{"formula": "LuLi3Ag2", "sg": "C2/m", "xc": "SOGGA", "heat of formation [eV/atom]": -0.1}
{"formula": "Th3P4-type Nd3Te4", "xc": "AM05", "heat of formation [eV/atom]": -1.4}
{"formula": "monoclinic Zn2HgGe3As6", "sg": "#5", "xc": "r2SCAN+SOC", "remark": "doubtful: it includes the strain energy of another functional's geometry", "heat of formation [eV/atom]": -0.1}
{"formula": "PtTeICl", "sg": "P21/m", "xc": "rev-vdW-DF2", "heat of formation [eV/atom]": -0.4}